First-principles data

r²SCAN gives Zr9W4B (zirconium tungsten boride) [P6_3/mmc, No. 194] a field gradient Vzz (B) of -0.80 ×10²¹ V/m², a field gradient's asymmetry (B) of 0.00, a quadrupole coupling size (B) of 0.781 MHz and a highest NQR line (B) of 0.390 MHz. HSE gives the As 3d5/2 core level of GeAsSe [Pnna] a binding energy from the valence band top of 39.90 eV. GGA-PBEsol predicts that MgAl2SnO6 (magnesium aluminum tin oxide) [R3, No. 146] ((0001) in-plane biaxial strain of +1.5%, no out-of-plane cell relaxation) has a lowest optical phonon at the zone centre (negative if imaginary) of 208.4 cm⁻¹, a mean electronic relative permittivity of 3.777, a long-wavelength refractive index (mean over directions) of 1.944 and a birefringence (extraordinary less ordinary index) of -0.051. r²SCAN predicts that Sm2SiO4Te [Pbcm, No. 57] (remark: without LO-TO splitting) has a top optical phonon of 945 cm-1.